Computed values

formula & space group & theory & cell volume (2 atoms) [Å³] & volume per atom [Å³] \\
\hline
NbC & P-6m2 & DFT (r2SCAN) & 23.21 & 11.60 \\